Computed values

La4Bi2PN2 [C2/m] by r2SCAN+rVV10 -> 11 component of the elastic stiffness tensor in Voigt notation 63.3 GPa, 12 component of the elastic stiffness tensor in Voigt notation 23.4 GPa, 13 component of the elastic stiffness tensor in Voigt notation 15.8 GPa, 22 component of the elastic stiffness tensor in Voigt notation 78.2 GPa, 23 component of the elastic stiffness tensor in Voigt notation 46.1 GPa, 33 component of the elastic stiffness tensor in Voigt notation 62.1 GPa